crystal  space group  case  functional  remark  result
NH4MnPO4·H2O  Pmn21  -  r²SCAN+U+rVV10  -  avg. Bader vol. (N) 16.6 Å^3; avg. Bader vol. (H) 2.3 Å^3; avg. Bader vol. (Mn) 10.1 Å^3; avg. Bader vol. (P) 2.8 Å^3; avg. Bader vol. (O) 15.6 Å^3
Cr (110) on MgWO4 (010)  -  -  r²SCAN+rVV10  -  separation between the metal and substrate slabs 1.50 Å
CaBiO3  R3  -  r2SCAN  -  elastic stiffness C11 202 GPa; elastic stiffness C12 102 GPa; elastic stiffness C13 82.5 GPa; elastic stiffness C33 132 GPa; elastic stiffness C44 53.1 GPa; elastic stiffness C14 0.6 GPa
TaCu2In  Fm-3m  on the lattice of TaOs2In  MACE-MPA-0 (machine-learned potential)  -  lowest optical-branch frequency at the BZ center (negative for an imaginary mode) 87.34 cm⁻¹
Hf5S8  C2/m  -  r2SCAN  -  incompressibility 76 GPa
Ba2LaSbO6  R-3  oxygen vacancy, in the growth that favours it most  r²SCAN with HSE06 band edges  further charges may be stable  formation energy (EF = Eg/2) 1.49 eV
M-YTaO4  C2/c  oxygen vacancy, site 8f at 0.24 0.47 0.21  r²SCAN with HSE06 band edges  -  (-/2-) thermodynamic transition level above the valence band edge 5.61 eV; (-/2-) thermodynamic transition level below the conduction band edge 0.11 eV
CaAu2Si2  I4/mmm  (001) surface, ending in Ca over Si  r2SCAN  -  work function φ 2.60 eV
Mn(SeO3)2  P21/c  -  r²SCAN+U  -  net magnetic moment μ 0.33 μB per atom
Fe2Rh  I4/mmm  -  r2SCAN  -  plasma frequency 6.06 eV; √⟨v_F²⟩ 5.83 ×10⁵ m/s; λ × ρ0 9.92 ×10⁻¹⁶ Ω m²; lowest Drude plasma frequency 6.03 eV; max. plasma freq. 6.14 eV; ρ × λ (best axis) 9.39 ×10⁻¹⁶ Ω m²
Ra3SrTe4  Cmmm  -  PET-MAD-S 1.6 (machine-learned potential)  -  lowest optical-branch frequency at the BZ center (negative for an imaginary mode) 31.70 cm⁻¹
Ag2Au2Bi  C2/m  -  r2SCAN  -  per-atom electron population of the occupied Bi(6p) states 3.5; barycentre of the filled part of the Bi 6p band referenced to the Fermi energy -3.71 eV